Calculated properties

MgPd2Sb [P63/mmc] by r2SCAN → mean interband ε2 from 800 to 2500 nm 14
N6Ta3Zr [P21/m] by r2SCAN → mean interband ε2 from 800 to 2500 nm 9.5
SbSc2Si [Cmcm] by r2SCAN → mean interband ε2 from 800 to 2500 nm 23
Co2PSi [P21/c] by r2SCAN → mean interband ε2 from 800 to 2500 nm 13
ScRh6Ir [P4/mmm] by r2SCAN → mean interband ε2 from 800 to 2500 nm 80
PVZr [Pnma] by r2SCAN → mean interband ε2 from 800 to 2500 nm 41
Sr2NiAuAs2 [P-6m2] by r2SCAN → mean interband ε2 from 800 to 2500 nm 12
Al6Ga2Pt [Immm] by r2SCAN → mean interband ε2 from 800 to 2500 nm 21